First-principles data

1. Fe₆AlGe (space group P4/mmm): PBEsol current-weighted MFP at 300 K 23 nm, current spin polarization (majority spin positive) 40 %